First-principles data

[EAM (force field)] CoNi3 (I4/mmm): volume of the conventional unit cell = 175.4 Å³, number of atoms in the cell = 16
[MACE-MPA-0 (machine-learned potential)] Y2AsSb (P3m1): unit cell volume = 222.2 Å³, number of formula units Z = 2
[r2SCAN] Co5Si3 (P6_3/mcm): cell volume V = 174.9 Å³, number of formula units Z = 2
[r2SCAN+rVV10] Ag4CuSe4 (P1): conventional cell volume (Z = 1) = 197.5 Å³
[PBE] LaNi2Ge2 (I4/mmm): cell volume V (10 atoms) = 176.4 Å³
[r2SCAN] ZrPt4Zn3 (Pmma): unit cell volume = 245.1 Å³, number of atoms in the cell = 16
[PET-OMat-S (machine-learned potential)] In6Se7 (P21/m): volume of the conventional unit cell = 707.3 Å³, number of formula units Z = 2
[HSE06] Hf3ZrTi2Au3Cu3 (Cmm2): unit cell volume = 418.0 Å³, number of atoms in the cell = 24
[r2SCAN] TlBI4 (I-42m): volume of the unit cell (12 atoms) = 487.3 Å³
[r2SCAN] CaMn2Pt3 (P6/mmm): conventional cell volume (Z = 1) = 109.2 Å³, volume per atom = 18.20 Å³
[HSE06] Cu2CdSnS2Se2 (C2): volume of the unit cell = 370.0 Å³, number of atoms in the cell = 16
[PET-OMat-S (machine-learned potential)] Ga5P4Sb (I-4): unit-cell volume = 448.2 Å³, number of formula units Z = 2